DFT results

Calculations on Al₅Si (P6̄2m) with r²SCAN yield a reflectance (450 nm) of 93 %, a reflectance (550 nm) of 93 %, a reflectance (633 nm) of 93 % and a reflectance (650 nm) of 93 %.

With r²SCAN, we obtain for Ta2Nb3Al (Cmmm) a reflectance (450 nm) of 50 %, a reflectance (550 nm) of 61 %, a reflectance (633 nm) of 63 % and a reflectance (650 nm) of 64 %.

With r²SCAN, we obtain for SrNiCu2 (R-3m) a reflectance (450 nm) of 53 %, a reflectance (550 nm) of 54 %, a reflectance (633 nm) of 53 % and a reflectance (650 nm) of 52 %.

With r²SCAN, we obtain for Rh4Zn2AlSn (P4/mmm) a reflectance (450 nm) of 48 %, a reflectance (550 nm) of 52 %, a reflectance (633 nm) of 50 % and a reflectance (650 nm) of 50 %.

With r²SCAN, we obtain for HfSb (P213) a reflectance (450 nm) of 46 %, a reflectance (550 nm) of 46 %, a reflectance (633 nm) of 48 % and a reflectance (650 nm) of 48 %.

Calculations on AlAuTa (I4mm) with r²SCAN yield a reflectance (450 nm) of 51 %, a reflectance (550 nm) of 54 %, a reflectance (633 nm) of 56 % and a reflectance (650 nm) of 56 %.

Calculations on InNi₂MnN (P4/mmm) with r²SCAN yield a reflectance (450 nm) of 42 %, a reflectance (550 nm) of 45 %, a reflectance (633 nm) of 46 % and a reflectance (650 nm) of 46 %.

With r²SCAN, we obtain for GaPt₂Y₂ (Immm) a reflectance (450 nm) of 37 %, a reflectance (550 nm) of 52 %, a reflectance (633 nm) of 58 % and a reflectance (650 nm) of 59 %.